r²SCAN+U run on monoclinic CrSbO4 in #14 finished: field gradient Vzz (Cr) = 1.59 ×10²¹ V/m², field gradient's asymmetry (Cr) = 0.10, quadrupole coupling size (Cr) = 5.76 MHz, highest NQR line (Cr) = 2.88 MHz, field gradient Vzz (Sb) = -12.3 ×10²¹ V/m², field gradient's asymmetry (Sb) = 0.18
r2SCAN run on Y3Sc2Mg in P4/mmm finished: field gradient Vzz (Sc) = 1.71 ×10²¹ V/m², field gradient's asymmetry (Sc) = 0.00, quadrupole coupling size (Sc) = 9.10 MHz, highest NQR line (Sc) = 1.95 MHz, field gradient Vzz (Mg) = -0.49 ×10²¹ V/m², field gradient's asymmetry (Mg) = 0.00
r²SCAN+rVV10 run on orthorhombic SrCaHgAs2 in #36 finished: field gradient Vzz (Sr) = 3.16 ×10²¹ V/m², field gradient's asymmetry (Sr) = 0.01, quadrupole coupling size (Sr) = 23.3 MHz, highest NQR line (Sr) = 3.88 MHz, field gradient Vzz (Ca) = 1.15 ×10²¹ V/m², field gradient's asymmetry (Ca) = 0.14
r2SCAN run on SrIrTeO6 in P312 finished: field gradient Vzz (O) = -11.8 ×10²¹ V/m², field gradient's asymmetry (O) = 0.76, quadrupole coupling size (O) = 7.29 MHz, highest NQR line (O) = 2.01 MHz
r²SCAN+rVV10 run on orthorhombic Y5Au2Te2 in #64 finished: field gradient Vzz (Te) = -3.42 ×10²¹ V/m²
r2SCAN run on monoclinic Pd7As2Se2 in #12 finished: field gradient Vzz (As) = 2.34 ×10²¹ V/m², field gradient's asymmetry (As) = 0.82, quadrupole coupling size (As) = 17.6 MHz, highest NQR line (As) = 9.75 MHz, field gradient Vzz (Se) = -18.0 ×10²¹ V/m², field gradient's asymmetry (Se) = 0.46
r²SCAN+U run on In2WO4 in P-3m1 finished: field gradient Vzz (W) = -0.58 ×10²¹ V/m², field gradient's asymmetry (W) = 0.00
r2SCAN run on monoclinic Na5GaGe2 in #11 finished: field gradient Vzz (Ga) = -17.5 ×10²¹ V/m², field gradient's asymmetry (Ga) = 0.03, quadrupole coupling size (Ga) = 72.4 MHz, highest NQR line (Ga) = 36.2 MHz
r²SCAN+rVV10 run on Ba2Pd2Sb in C2/c finished: field gradient Vzz (Ba) = 8.38 ×10²¹ V/m², field gradient's asymmetry (Ba) = 0.84, quadrupole coupling size (Ba) = 47.8 MHz, highest NQR line (Ba) = 26.6 MHz, field gradient Vzz (Pd) = 16.1 ×10²¹ V/m², field gradient's asymmetry (Pd) = 0.32
r²SCAN+U run on monoclinic Li6MnFe(CO3)2(PO4)2 in #6 finished: field gradient Vzz (Mn) = -5.72 ×10²¹ V/m², field gradient's asymmetry (Mn) = 0.91, quadrupole coupling size (Mn) = 45.6 MHz, highest NQR line (Mn) = 12.3 MHz, field gradient Vzz (Fe) = 14.4 ×10²¹ V/m², field gradient's asymmetry (Fe) = 0.42
r2SCAN run on SrIr3Si7 in R-3c finished: field gradient Vzz (Sr) = 5.29 ×10²¹ V/m², field gradient's asymmetry (Sr) = 0.00, quadrupole coupling size (Sr) = 39.0 MHz, highest NQR line (Sr) = 6.50 MHz
r2SCAN run on orthorhombic RhCu2Zn3 in #65 finished: field gradient Vzz (Rh) = 4.54 ×10²¹ V/m², field gradient's asymmetry (Rh) = 0.08
r²SCAN+rVV10 run on triclinic C6H6CeNO8S in #2 finished: field gradient Vzz (N) = 4.15 ×10²¹ V/m², field gradient's asymmetry (N) = 0.07, quadrupole coupling size (N) = 2.05 MHz, highest NQR line (N) = 1.57 MHz, field gradient Vzz (S) = -1.93 ×10²¹ V/m², field gradient's asymmetry (S) = 0.82
r2SCAN run on ThCr2Si2-type TlCo2Se2 in I4/mmm finished: field gradient Vzz (Tl) = -4.35 ×10²¹ V/m², field gradient's asymmetry (Tl) = 0.52, field gradient Vzz (Co) = 8.75 ×10²¹ V/m², field gradient's asymmetry (Co) = 0.35, quadrupole coupling size (Co) = 88.8 MHz, highest NQR line (Co) = 18.8 MHz
r²SCAN+rVV10 run on Ba5Ag2N2 in C2/m finished: field gradient Vzz (Ag) = -4.74 ×10²¹ V/m², field gradient's asymmetry (Ag) = 0.03, field gradient Vzz (N) = 0.61 ×10²¹ V/m², field gradient's asymmetry (N) = 0.57, quadrupole coupling size (N) = 0.301 MHz, highest NQR line (N) = 0.269 MHz
r²SCAN+U run on monoclinic Pb2Mn3(HPO4)2(PO4)2 in #14 finished: field gradient Vzz (Pb) = -10.6 ×10²¹ V/m², field gradient's asymmetry (Pb) = 0.58, field gradient Vzz (H) = 1.52 ×10²¹ V/m², field gradient's asymmetry (H) = 0.18, quadrupole coupling size (H) = 0.105 MHz, highest NQR line (H) = 0.084 MHz
r2SCAN run on monoclinic YMgAg4 in #12 finished: field gradient Vzz (Y) = 2.90 ×10²¹ V/m², field gradient's asymmetry (Y) = 0.51, field gradient Vzz (Mg) = -0.56 ×10²¹ V/m², field gradient's asymmetry (Mg) = 0.04, quadrupole coupling size (Mg) = 2.69 MHz, highest NQR line (Mg) = 0.805 MHz
r2SCAN run on Hf3Zn2Ga4 in C2/m finished: field gradient Vzz (Zn) = 3.02 ×10²¹ V/m², field gradient's asymmetry (Zn) = 0.11, quadrupole coupling size (Zn) = 8.92 MHz, highest NQR line (Zn) = 2.67 MHz
r2SCAN run on orthorhombic Na3GaH6 in #36 finished: field gradient Vzz (Ga) = 4.01 ×10²¹ V/m², field gradient's asymmetry (Ga) = 0.71, quadrupole coupling size (Ga) = 16.6 MHz, highest NQR line (Ga) = 8.97 MHz
r²SCAN+U run on Cs2FeO4 in Pnma finished: field gradient Vzz (Fe) = 0.27 ×10²¹ V/m², field gradient's asymmetry (Fe) = 0.62
r²SCAN+U run on rhombohedral Mn3TeO6 in #148 finished: field gradient Vzz (Mn) = -2.60 ×10²¹ V/m², field gradient's asymmetry (Mn) = 0.70, quadrupole coupling size (Mn) = 20.7 MHz, highest NQR line (Mn) = 5.76 MHz
r2SCAN run on Hf4GaSiC2 in P-6m2 finished: field gradient Vzz (Ga) = -16.4 ×10²¹ V/m², field gradient's asymmetry (Ga) = 0.00, quadrupole coupling size (Ga) = 68.0 MHz, highest NQR line (Ga) = 34.0 MHz, field gradient Vzz (Si) = -8.33 ×10²¹ V/m², field gradient's asymmetry (Si) = 0.00
r2SCAN run on hexagonal Sc3Zr3RuTe2 in #189 finished: field gradient Vzz (Te) = -7.29 ×10²¹ V/m², field gradient's asymmetry (Te) = 0.00
r²SCAN+U run on trigonal PbNiMo2O8 in #164 finished: field gradient Vzz (Pb) = -26.0 ×10²¹ V/m², field gradient's asymmetry (Pb) = 0.00, field gradient Vzz (Ni) = 0.062 ×10²¹ V/m², field gradient's asymmetry (Ni) = 0.00, quadrupole coupling size (Ni) = 0.243 MHz, highest NQR line (Ni) = 0.121 MHz